First-principles data

Calculations on Ra2InSbO6 in Fm-3m with r²SCAN yield a highest zero-field quadrupole resonance frequency of the O nuclei of 2.23 MHz.
With r²SCAN, we obtain for B₆FeRh₁₂ in Im3̄ a highest zero-field quadrupole resonance frequency of the B nuclei of 0.214 MHz.